Simulation summary

Calculations on YCu5 (F-43m) with r²SCAN yield an average Y Bader charge of 1.65 e and an average Cu Bader charge of -0.33 e.